We ran r2SCAN+U on monoclinic Mn<sub>2</sub>FeReO<sub>6</sub> (P2<sub>1</sub>/c, no. 14) and found that its energy above the convex hull is 58 meV per atom, its crystal density is 6.90 g cm⁻³ and its formation energy with SOC is -1.822 eV per atom.
When LaPdZnGe2 (I-4m2) is calculated with DFT (r2SCAN), the transverse contraction ratio is 0.30, the crystal density is 7.83 g cm⁻³, the inverse volume compressibility is 101 GPa and the longitudinal speed of sound is 4.57 km/s.
When monoclinic SrAsP<sub>2</sub> (C2/m, no. 12) is calculated with DFT (r2SCAN), the plasma frequency ω<sub>p</sub> is 0.43 eV, the √⟨v_F²⟩ is 2.82 ×10⁵ m/s, the resistivity–mean free path product (ρλ) is 861 ×10⁻¹⁶ Ω m², the ω<sub>p</sub>,min is 0.31 eV, the plasma frequency along the direction where it is highest is 0.52 eV and the ρ × λ (best axis) is 537 ×10⁻¹⁶ Ω m².
When TaRhPd2 (P4/mmm) is calculated with DFT (r2SCAN), the colour parameter L* is 83, the color coordinate a* is -1, the CIE b* is 0.00 and the metric chroma C*<sub>ab</sub> is 1.